LaPtInGa2 (space group #129); r²SCAN; single-crystal elastic constant C11: 145 GPa; single-crystal elastic constant C12: 52.2 GPa; single-crystal elastic constant C13: 68.2 GPa; single-crystal elastic constant C33: 139 GPa; single-crystal elastic constant C44: 34.4 GPa; single-crystal elastic constant C66: 22.3 GPa
C12H22CoN4O6 (space group P-1); r2SCAN+rVV10; single-crystal elastic constant C44: 8.0 GPa; single-crystal elastic constant C55: 11.5 GPa; single-crystal elastic constant C66: 7.7 GPa; single-crystal elastic constant C14: -1.5 GPa; single-crystal elastic constant C15: -0.3 GPa; single-crystal elastic constant C16: -0.6 GPa
C4H16Br3CeO4 (space group #2); r2SCAN+rVV10; single-crystal elastic constant C11: 23.5 GPa; single-crystal elastic constant C12: 8.9 GPa; single-crystal elastic constant C13: 15.4 GPa; single-crystal elastic constant C22: 20.8 GPa; single-crystal elastic constant C23: 10.1 GPa; single-crystal elastic constant C33: 25.3 GPa
Ca3Mg4Zn4 (space group #71); r²SCAN; single-crystal elastic constant C44: 12.0 GPa; single-crystal elastic constant C55: 22.4 GPa; single-crystal elastic constant C66: 36.7 GPa
Sr2Pt4Zn3Si (space group #115); r²SCAN; single-crystal elastic constant C11: 140 GPa; single-crystal elastic constant C12: 69.6 GPa; single-crystal elastic constant C13: 99.9 GPa; single-crystal elastic constant C33: 145 GPa; single-crystal elastic constant C44: 35.3 GPa; single-crystal elastic constant C66: 15.9 GPa
TaMoC (space group P4/nmm); r²SCAN; single-crystal elastic constant C11: 511 GPa; single-crystal elastic constant C12: 170 GPa; single-crystal elastic constant C13: 188 GPa; single-crystal elastic constant C33: 508 GPa; single-crystal elastic constant C44: 134 GPa; single-crystal elastic constant C66: 230 GPa
(C4H10N2)(C6H6O2) (space group #2); r2SCAN+rVV10; single-crystal elastic constant C44: 8.5 GPa; single-crystal elastic constant C55: 15.7 GPa; single-crystal elastic constant C66: 9.9 GPa; single-crystal elastic constant C14: 5.2 GPa; single-crystal elastic constant C15: -14.4 GPa; single-crystal elastic constant C16: -7.6 GPa
Ca7Pd2Ag2 (space group #44); r²SCAN; single-crystal elastic constant C44: 11.8 GPa; single-crystal elastic constant C55: 21.1 GPa; single-crystal elastic constant C66: 20.8 GPa